At the G0W0 from r²SCAN level, RbTlI<sub>2</sub>Br<sub>2</sub> in Pnma, no. 62 shows a minimum direct G0W0 band gap (r2SCAN starting point) of 3.87 eV and an energy of the minimum direct gap above E<sub>g</sub> in r²SCAN-based G₀W₀ of 0.00 eV.